First-principles data

Q: What does PBEsol give for MgRh2TiO6 [R3]?
A: The fully quasi-harmonic average linear thermal expansivity at 300 K using the PBEsol functional is 5.7 ×10⁻⁶ K⁻¹ and the fraction of the positive expansion contribution compensated by NTE modes (mode Grüneisen parameter γ<sub>i</sub> < 0) at 300 K, calculated with PBEsol is 3 %.